Computed values

ordered Al0.75In0.25P0.5As0.25Sb0.25 in Pm by revTPSS => conventional cell volume 196.0 Å³, number of atoms in the cell 8, volume per atom 24.50 Å³